Computed values

1. Al3Ni2Ru4Ti3 (P3m1, #156): HSE06 (remark: doubtful: it includes the strain energy of another functional's geometry) energy relative to the P-3m1 order with 67% unlike pairs 5.628 meV/atom